DFT results

[DFT-PBEsol] RhNiCuAl3 (space group P4mm): unit cell volume (6 atoms) = 75.55 Å³
[DFT-PBEsol] CsLiTaNbO6 (space group R3m): unit cell volume (hexagonal axes) = 402.0 Å³, number of atoms in the cell = 30, volume per atom = 13.40 Å³
[DFT-PBEsol] GeNi3Sc2Sn (space group Pm, monoclinic): unit cell volume (Z = 2) = 216.4 Å³, volume per atom = 15.46 Å³
[DFT (LDA)] Nb3S8Sn (space group R3m, rhombohedral): unit cell volume (hexagonal axes, 36 atoms) = 686.5 Å³
[DFT-PBE] ordered In0.75Ga0.25As (space group P-43m, cubic): unit cell volume (8 atoms) = 224.9 Å³, volume per atom = 28.12 Å³
[PET-OMat-S (machine-learned potential)] CCo2LaNi (space group P4/mmm, tetragonal): unit cell volume = 65.14 Å³, number of atoms in the cell = 5, volume per atom = 13.03 Å³
[r²SCANh] kagome Bi5CsTi3: unit cell volume = 282.5 Å³, number of atoms in the cell = 9
[PET-OMat-S (machine-learned potential)] BaSr3Ir4 (space group Pm): unit cell volume = 234.1 Å³, number of atoms in the cell = 8, volume per atom = 29.26 Å³
[DFT-HSE06] BaO2Sr (space group R-3m, rhombohedral): unit cell volume (hexagonal axes) = 229.0 Å³, number of formula units Z = 3, volume per atom = 19.08 Å³
[DFT-HSE06] Na3TaO4 (sodium orthotantalate) (space group C2/m, monoclinic): unit cell volume = 785.3 Å³, number of formula units Z = 8
[DFT (LDA)] Li2MnO3 (space group C2/m, monoclinic) (remark: not the ground state; doubtful: it relaxed to a cell whose proportions differ from the given one's by over 8%): unit cell volume = 239.2 Å³, number of atoms in the cell = 24
[DFT-PBEsol] BiLu2Sb (space group R-3m, rhombohedral): unit cell volume (hexagonal axes) = 334.3 Å³, number of atoms in the cell = 12
[PBE+D3(BJ)] S3SeSn2 (space group P2/m, monoclinic): unit cell volume = 278.3 Å³, number of formula units Z = 2, volume per atom = 23.19 Å³
[PBE+D3(BJ)] AsB3GaN3 (space group Pmm2, orthorhombic): unit cell volume = 97.13 Å³, number of formula units Z = 1
[PET-OMat-S (machine-learned potential)] Li7O2I3 (space group I4/mmm): unit cell volume (Z = 2) = 418.9 Å³
[rVV10] CsCl-type AuCd: unit cell volume (2 atoms) = 39.68 Å³, volume per atom = 19.84 Å³
[DFT-r2SCAN] EuZnIn (space group P63/mmc): unit cell volume = 150.8 Å³, number of atoms in the cell = 6
[DFT-r2SCAN] IrRh8RuV2 (space group C2/m, monoclinic): unit cell volume = 326.0 Å³, number of atoms in the cell = 24
[PET-OMat-S (machine-learned potential)] Al7Mn3 (space group P3m1, trigonal): unit cell volume (Z = 1) = 146.6 Å³
[PET-OMat-S (machine-learned potential)] PtAgCuAl (space group Pmmm): unit cell volume (4 atoms) = 59.00 Å³
[DFT-PBEsol] InO6Sc3 (space group Cm, monoclinic): unit cell volume = 244.3 Å³, number of formula units Z = 2
[DFT-PBEsol] BaMgO8Si2Zn2 (space group P-3, trigonal): unit cell volume = 162.1 Å³, number of formula units Z = 1
[DFT-r2SCAN] GaRu4Ti3 (space group Pmmm, orthorhombic): unit cell volume (8 atoms) = 113.2 Å³
[r²SCAN+rVV10] TaS2Cl2 (space group P-1): unit cell volume (10 atoms) = 219.1 Å³, volume per atom = 21.91 Å³